Simulation summary

| crystal | symmetry | case | theory | result |
|---|---|---|---|---|
| PdGa | Pnma | cell parameters taken from PdSn | r2SCAN | lowest zone-center optical phonon frequency (negative if imaginary) 29.54 1/cm |
| CoNiCuSn2 | P3m1 | biaxially strained by +1% in the (11-20) plane | CHGNet 0.3.0 (machine-learned potential) | lowest zone-center optical phonon frequency (negative if imaginary) 68.26 1/cm |
| FeCoPd6 | P4/mmm | - | PBEsol | lowest zone-center optical phonon frequency (negative if imaginary) 103.8 1/cm |
| SnPtS2Te2 | P2/m | - | HSE06+D3(BJ) | lowest zone-center optical phonon frequency (negative if imaginary) 83.65 1/cm |
| Sn3Si7 | I-4m2 | at 1 GPa | PET-OMAD-S (machine-learned potential) | lowest zone-center optical phonon frequency (negative if imaginary) 14.75 1/cm |
| LaCoIrGe2 | I-4m2 | - | PBEsol | lowest zone-center optical phonon frequency (negative if imaginary) 111.7 1/cm; ρab (phonon-limited, 300 K) 33.05 uOhm cm; e-ph resistivity at 300 K (I ∥ c) 10.30 uOhm cm; EPC constant λ 0.228; mean free path le of conduction electrons at 300 K 9.380 nm |
| Mg6TiO8 | Fm-3m | ε = +2% along [001], all other strain components zero | rigid-ion Morse (force field) | lowest zone-center optical phonon frequency (negative if imaginary) 145.0 1/cm |
| GaP | P-6m2 | - | PBEsol | lowest zone-center optical phonon frequency (negative if imaginary) 81.91 1/cm |